First-principles data

Sc2TiMnAu8 (I4/mmm) by AM05 (remark: another spin order may be lower) => magnetic moment 4.38 μB/formula unit
IrLaP (I41md) by PBE => magnetic moment 0.00 μB/formula unit
V2SnZnO8 (C2/m) by r2SCAN => magnetic moment 0.00 μB/formula unit
Pd3Co3Fe2 (P3m1) by PBEsol (remark: another spin order may be lower) => magnetic moment 11.48 μB/formula unit
Cu3Ag3Co2 (C2/m) by PBEsol (remark: another spin order may be lower) => magnetic moment 3.33 μB/formula unit
MnTl2SiSe4 (I-42m) by MS-B86bl => magnetic moment 0.00 μB/formula unit
Li2MgTi3O8 (R-3m) by r2SCAN => magnetic moment 0.00 μB/formula unit
Mo7VBr16Cl8 (Cm) by r2SCAN+U+rVV10 (remark: the magnetic order is undecided) => magnetic moment 5.00 μB/formula unit
Ru2Ge3 (P-4c2) by r2SCAN+rVV10 => magnetic moment 0.00 μB/formula unit
Ru4PrP12 (Im-3) by r2SCAN (remark: 4f moments left out) => magnetic moment 0.00 μB/formula unit
Co3Cu5 (P-6m2) by PBE (remark: another spin order may be lower) => magnetic moment 4.98 μB/formula unit
CrTb3Nd3SbTe (P-6) by PBEsol (remark: 4f moments left out) => magnetic moment 0.00 μB/formula unit
CaLiCl3 (R-3c) by r2SCAN+rVV10 => magnetic moment 0.00 μB/formula unit
BaCrF6 (R-3m) by HSEsol => magnetic moment 2.0 μB/formula unit
LaRh2Sb2 (P4/nmm) by r2SCAN => magnetic moment 0.00 μB/formula unit
TaFe3C (P4/mmm) by r2SCAN => magnetic moment 7.53 μB/formula unit
NbVO4 (Pbcn) by PBEsol => magnetic moment 1.98 μB/formula unit
Pt2Ni3 (I4/mmm) by r2SCAN => magnetic moment 2.93 μB/formula unit
KNaO (P4/nmm) by r2SCAN+U => magnetic moment 0.00 μB/formula unit
Hf2VSe2S4 (C2/m) by LDA (remark: another spin order may be lower) => magnetic moment 1.04 μB/formula unit
TiV2O5 (Cmcm) by HSE06 (remark: other calculations of this phase find no net moment) => magnetic moment 4.0 μB/formula unit
TiAg (Pm-3m) by PBEsol+SOC (remark: another spin order may be lower) => magnetic moment 0.98 μB/formula unit
AlRuY (Pnma) by r2SCAN+rVV10 => magnetic moment 0.00 μB/formula unit
CoNbO4 (C2/m) by r2SCAN+rVV10 => magnetic moment 0.00 μB/formula unit